## Mg$_3$Au$_4$Zn in #123
r²SCAN results
bulk elastic modulus: 100 GPa

## Ag3SnSe4 in I-42m
r2SCAN+rVV10 results
bulk elastic modulus: 55 GPa

## BaNiIn$_6$ in #123
r²SCAN results
bulk elastic modulus: 53 GPa

## NiSn(SO$_4$)$_2$ in #12
r2SCAN+U results
bulk elastic modulus: 64 GPa

## LaN$_2$ in #15
SevenNet-0 (machine-learned potential) results
bulk elastic modulus: 110 GPa

## Sr$_2$RhAg in #123
GGA-PBEsol results
bulk elastic modulus: 44 GPa

## BaRuIrAs$_2$ in #119
r²SCAN results
bulk elastic modulus: 91 GPa

## Ti$_2$NbSb in #131
r²SCAN results
bulk elastic modulus: 138 GPa

## MnAlSi in #129
r²SCAN results
bulk elastic modulus: 135 GPa

## V$_4$GaAlN$_2$ in #187
r²SCAN results
bulk elastic modulus: 162 GPa

## Zr$_2$MoAg in #123
r²SCAN results
bulk elastic modulus: 125 GPa

## InBF$_4$ in #62
r2SCAN+rVV10 results
bulk elastic modulus: 23 GPa

## Sc$_2$GeAs in #63
r²SCAN results
bulk elastic modulus: 92 GPa

## Au$_6$AgIn$_2$ in #136
r²SCAN results
bulk elastic modulus: 124 GPa

## Lu in P63/mmc
r²SCAN results
bulk elastic modulus: 48 GPa
lab value: bulk modulus = 47.6 GPa (hcp, 300 K)

## Ca$_3$Mg$_7$Rh$_4$ in #12
r²SCAN results
bulk elastic modulus: 60 GPa

## YZr$_2$N$_3$ in #139
r²SCAN results
bulk elastic modulus: 226 GPa

## BaCeN$_2$ in #194
r²SCAN results
bulk elastic modulus: 114 GPa

## YAgAl2 in Cmcm
r²SCAN results
bulk elastic modulus: 88 GPa

## Hf$_3$Cu$_4$Si$_6$ in #139
r²SCAN results
bulk elastic modulus: 147 GPa

## Sr$_9$In$_4$ in #87
r²SCAN results
bulk elastic modulus: 22 GPa

## AgIn$_6$Sn in #123
PET-MAD-S 1.6 (machine-learned potential) results
remark: doubtful: it relaxed to a cell whose proportions differ from the given one's by over 8%
bulk elastic modulus: 47 GPa

## Mg$_6$PtIn$_2$ in #189
r²SCAN results
bulk elastic modulus: 50 GPa

## Ca$_3$Ir$_4$Ge$_4$ in #217
r²SCAN results
bulk elastic modulus: 132 GPa

## BaSr2Y2Cu2PtO10 in Cm
r²SCAN results
bulk elastic modulus: 115 GPa

## Ti3Ru2Zn in P4/mmm
r²SCAN results
bulk elastic modulus: 186 GPa

## Ca$_5$CuIn$_4$ in #123
r²SCAN results
bulk elastic modulus: 38 GPa

## Ca$_3$Al$_2$Ge$_3$ in #62
r²SCAN results
bulk elastic modulus: 55 GPa

## ZnSiO3 in R-3c
MACE-MPA-0 (machine-learned potential) results
bulk elastic modulus: 106 GPa
lab value: ZnSiO3 (high-pressure P21/c clinopyroxene): bulk modulus = 68 GPa (K0 of high-pressure phase)

## HfNiRhPt in Pmmm
r²SCAN results
bulk elastic modulus: 227 GPa

## Au$_6$InAl$_2$ in #15
r²SCAN results
bulk elastic modulus: 105 GPa

## WMo$_3$Te$_2$Se$_6$ in #156
r2SCAN+rVV10 results
bulk elastic modulus: 48 GPa